Mo4SiGe (space group Pmc21); PBEsol+DMFT; electronic heat capacity coefficient γ: 15.060 mJ/(mol K²)